AsP2 (space group C2/m) by r2SCAN+rVV10 => g(EF) 0.11 per eV per atom